Simulation summary

When Si-site Ni (Ni_Si) in amorphous lanthanum-silicon-oxygen (18.2 at.% La, 18.2 at.% Si and 63.6 at.% O) is calculated with HSE06 (remark: this method missed its lab check; a learned potential made the glass), the standard deviation over sites of the vertical level above valence band (charge -1 to 0) is 0.23 eV, the standard deviation over sites of the vertical level above valence band (charge -1 to -2) is 0.36 eV, the standard deviation over sites of the vertical level above valence band (charge -2 to -1) is 0.41 eV and the standard deviation over sites of the vertical level above valence band (charge -3 to -2) is 0.24 eV.

When a vacancy on the Al site (V_Al) in amorphous lanthanum-aluminum-oxygen (20 at.% La, 20 at.% Al and 60 at.% O) is calculated with HSE06 (remark: this method missed its lab check; a learned potential made the glass; only 3 of 6 sites gave a value), the standard deviation over sites of the vertical level above valence band (charge -3 to -2) is 0.09 eV.

When O-site P (P_O) in amorphous hafnium-oxygen (33.3 at.% Hf and 66.7 at.% O) is calculated with HSE06 (remark: this method missed its lab check; a learned potential made the glass; only 3 of 6 sites gave a value), the standard deviation over sites of the vertical level above valence band (charge +1 to 0) is 0.10 eV.

When interstitial O (O_i) in amorphous indium-oxygen (40 at.% In and 60 at.% O) is calculated with HSE06 (remark: this method missed its lab check; a learned potential made the glass; often inside a band), the standard deviation over sites of the vertical level above valence band (charge +1 to 0) is 0.22 eV.